compound, space group, system, method, remark, result
Sc6CN2, #12, -, r2SCAN, -, shear modulus 60.9 GPa; Young's modulus 152 GPa; Poisson ratio 0.25; density 3.47 g/cm³; hydrostatic bulk modulus 99.0 GPa; universal anisotropy index 1.6
Ir2TlF11, #72, -, r2SCAN, -, calculated band gap 0.08 eV
fluorite-type thoria, -, "neutral vacancy on the O sublattice, q=0", RPA+ on HSE06's orbitals, this method missed its lab check, formation energy (against half a free O2 molecule) 7.24 eV
Ba3InO4F, I4/mcm, -, SevenNet-l3i5 (machine-learned potential), -, lowest optical phonon at the zone centre (negative if imaginary) -61.21 cm⁻¹
Al4Zr2C5, #166, -, r2SCAN, "metallic, and in good metals electrons carry most of the heat", electronic thermal conductivity by Wiedemann Franz at 300 K 13 W/(m K); bulk over shear modulus 1.40; longitudinal sound speed 9.26 km/s; transverse sound speed 5.59 km/s; mean sound speed 6.18 km/s; Debye temperature 804 K; minimum lattice thermal conductivity 2.2 W/(m K)
Ba2CuP2O8, #12, at 300 K, r2SCAN, -, lattice thermal conductivity 3.0 W/(m K); isotopically pure lattice thermal conductivity 3.0 W/(m K); lattice thermal conductivity in 100 nm grains 2.2 W/(m K); lattice thermal diffusivity 1.7 mm²/s; isochoric heat capacity 1.81 MJ/(m³ K); heat capacity weighted anharmonic linewidth percent of frequency 2.5
Fm-3m TiC(100) on C2/m BiSe2(10-1), -, -, r²SCAN+rVV10 with HSE06 band edges, this method failed a lab check: a barrier's change between two metals on one substrate, hole barrier 1.04 eV
C15H17O4P, #4, -, HSE06, -, calculated band gap 3.72 eV
SrFeZnP, P4/nmm, -, r²SCAN+rVV10, -, field gradient Vzz (Zn) 1.90 ×10²¹ V/m²; field gradient's asymmetry (Zn) 0.51; quadrupole coupling size (Zn) 5.61 MHz; highest NQR line (Zn) 1.61 MHz; field gradient Vzz (P) 0.98 ×10²¹ V/m²; field gradient's asymmetry (P) 0.10
BaLaInO4, P21/c, -, r2SCAN, -, energy above hull 0.0 meV/atom; cohesive energy 5.64 eV/atom; density 6.62 g/cm³
NiCoAl3, #156, -, rSCAN, -, volume 13.4 Å³ per atom
Cs2Al2Sb2O7, P-3m1, -, GW (G0W0@r²SCAN), -, calculated least direct gap 6.07 eV; quasiparticle weight at valence top 0.80; quasiparticle weight at conduction bottom 0.84; calculated band gap with spin-orbit coupling 5.99 eV; calculated least direct gap with spin-orbit coupling 6.06 eV
NaNiMnTe3, P21/m, -, r2SCAN, -, magnetisation 0.19 T; spin polarisation at Fermi level 40 %
CoLa4Si, #2, -, r2SCAN, -, elastic constant (C44) 19.0 GPa; elastic constant (C55) 19.6 GPa; elastic constant (C66) 14.6 GPa; elastic constant (C14) -1.1 GPa; elastic constant (C15) -2.2 GPa; elastic constant (C16) -8.0 GPa
H2S·2HF, #1, -, r²SCAN+rVV10, -, energy above hull 31 meV/atom; cohesive energy 3.03 eV/atom; density 1.39 g/cm³
alpha-quartz silica, #154, F–F defect pair (F(i)–F(i)), HSE06, the host may rearrange around F_i–F_i(0), transition level above valence band (0/-2) 3.36 eV; transition level below conduction band (0/-2) 4.43 eV
AgSiTeO6, #15, -, r2SCAN, -, field gradient Vzz (Ag) -14.3 ×10²¹ V/m²; field gradient's asymmetry (Ag) 0.23; field gradient Vzz (Si) -2.04 ×10²¹ V/m²; field gradient's asymmetry (Si) 0.31; field gradient Vzz (Te) 7.86 ×10²¹ V/m²; field gradient's asymmetry (Te) 0.12
K6MgBr8, Fm-3m, -, r²SCAN+rVV10, -, vibrational free energy (50 K) 18 meV/atom; vibrational free energy (100 K) 11 meV/atom; vibrational free energy (200 K) -19 meV/atom; vibrational free energy (298 K) -60 meV/atom; vibrational free energy (600 K) -230 meV/atom; vibrational free energy (1000 K) -516 meV/atom
HgRb2F4, #139, -, r2SCAN, -, formation energy -2.38 eV per atom
aluminum monosulfide, #194, on the lattice of GaS, HSE06+D3, -, calculated smallest direct gap 3.202 eV
Fe4TiSi3, #123, -, r2SCAN, -, net magnetic moment 0.00 μB per atom
ordered BeTe0.5S0.5, #122, "vanadium substitutional on Be, in the growth that favours it most", r²SCAN with HSE06 band edges, further charges may be stable, formation energy with Fermi level in mid gap 1.30 eV
SnCaSr, #62, free carriers (electrons), r²SCAN+SOC, "The undoped crystal's own electrons and holes change the coefficient by 10 μV/K or more up to 10¹⁸ per cm³ at 600 K and up to 10¹⁹ at 900 K, and the second set's often at heavier doping and lower temperature too. Those values hang on the gap, and on giving electrons and holes the same relaxation time. r2SCAN usually makes a gap too narrow. HSE06 gives these bands a gap of 0.64 eV", "highest power factor over relaxation time (with a coefficient of at least 100 microvolt per K, 300 K) 3.5 ×10¹⁰ W/(m K² s); highest power factor over relaxation time (with a coefficient of at least 100 microvolt per K, 600 K) 26 ×10¹⁰ W/(m K² s)"
PtP2S6, #5, -, r²SCAN+rVV10, -, net magnetic moment 0.00 μB per atom